1. trigonal Cu2ScCrO4 [No. 164]: r²SCAN with spin–orbit coupling μ_orb of Cr (spins ∥ c) -0.026 μB, orbital moment per Cr atom (M ∥ a) -0.025 μB
2. tetragonal HfCoNi2 [No. 123]: r²SCAN with spin–orbit coupling μ_orb of Co (spins ∥ c) 0.045 μB, μ_orb of Ni (spins ∥ c) 0.015 μB, orbital moment per Hf atom (M ∥ a) -0.007 μB, orbital moment per Co atom (M ∥ a) 0.037 μB, orbital moment per Ni atom (M ∥ a) 0.011 μB
3. tetragonal CoPt2Zn [No. 123]: r²SCAN with spin–orbit coupling μ_orb of Co (spins ∥ c) 0.096 μB, μ_orb of Pt (spins ∥ c) 0.037 μB, orbital magnetic moment of cobalt with spins along [110] 0.036 μB, orbital magnetic moment of platinum with spins along [110] 0.040 μB
4. orthorhombic Mg2CoZn [No. 44]: r²SCAN with spin–orbit coupling μ_orb of Co (spins ∥ c) 0.070 μB